Within HSEsol, an ultrathin sheet of HgHI (P1, triclinic) (1 layer) is found to have a computed minimum vertical band gap of 2.481 eV.

FeSi (C2/m, monoclinic) was studied in r2SCAN, where its iron 3d density of states at the Fermi energy per eV per iron atom equals 0.55 and its silicon 3p density of states at the Fermi energy per eV per silicon atom equals 0.063.